rock-salt lanthanum monoxide in Fm3̄m by DFT (r2SCAN) → cell volume V 136.3 Å³, number of atoms in the cell 8, volume per atom 17.04 Å³